{"compound": "Sr2GaN", "space_group": "Pnma", "method": "r2SCAN+rVV10", "states at the Fermi level [per eV per atom]": 0.36}
{"compound": "Ag-Au-Ga compound Ag2Au2Ga", "space_group": "Cmcm, No. 63", "method": "r2SCAN", "states at the Fermi level [per eV per atom]": 0.32}
{"compound": "WTeSe", "space_group": "C2/m, No. 12", "method": "r2SCAN+rVV10", "states at the Fermi level [per eV per atom]": 0.23}
{"compound": "Zr-Nb-Ru compound ZrNb5Ru6", "space_group": "P2/m, No. 10", "method": "r2SCAN", "states at the Fermi level [per eV per atom]": 0.58}
{"compound": "Ni-Pd-Sn compound Ni2PdSn", "space_group": "Fm-3m, No. 225", "method": "r2SCAN", "states at the Fermi level [per eV per atom]": 0.55}
{"compound": "Y-Pd-In compound YPd6In", "space_group": "P4/mmm, No. 123", "method": "r2SCAN", "states at the Fermi level [per eV per atom]": 0.64}
{"compound": "Hf-Au-Zn compound Hf2AuZn", "space_group": "P4/mmm, No. 123", "method": "r2SCAN", "states at the Fermi level [per eV per atom]": 0.60}
{"compound": "KCdIn6", "space_group": "P4/mmm", "method": "r2SCAN", "states at the Fermi level [per eV per atom]": 0.28}
{"compound": "scandium hafnium manganese antimonide Sc3Hf3MnSb2", "space_group": "P-62m, No. 189", "method": "r2SCAN", "states at the Fermi level [per eV per atom]": 0.85}
{"compound": "calcium silver iridium fluoride CaAg2IrF8", "space_group": "P2/m, No. 10", "method": "r2SCAN", "states at the Fermi level [per eV per atom]": 0.31}
{"compound": "strontium gallium silicide Sr2Ga3Si2", "space_group": "C2/m, No. 12", "method": "r2SCAN", "states at the Fermi level [per eV per atom]": 0.35}
{"compound": "Mg-Rh-Sn compound MgRh4Sn6", "space_group": "I-42m, No. 121", "method": "r2SCAN", "states at the Fermi level [per eV per atom]": 0.24}
{"compound": "Ba-Pt-Ag compound Ba3PtAg", "space_group": "Cmmm, No. 65", "method": "r2SCAN", "states at the Fermi level [per eV per atom]": 0.54}
{"compound": "Pu-Rh-Al compound Pu2Rh3Al", "space_group": "R-3m, No. 166", "method": "r2SCAN", "states at the Fermi level [per eV per atom]": 0.64}
{"compound": "SrPt2GeSb", "space_group": "P21/m", "method": "r2SCAN", "states at the Fermi level [per eV per atom]": 0.40}
{"compound": "Th2PtP2", "space_group": "P63/mmc", "method": "r2SCAN", "states at the Fermi level [per eV per atom]": 0.21}